First-principles data

At the r2SCAN+rVV10 shifted to the HSE06 gap level, RbPr2CuS4 (space group Cmcm) shows a zero-frequency electronic refractive index of 2.40, a high-frequency dielectric constant of 5.76, a refractive index at 589 nm of 2.57, a birefringence in the long-wavelength limit of 0.149, a birefringence value (Δn) at λ = 589 nm of 0.222 and an E_onset (direct absorption, α = 1/μm) of 2.91 eV.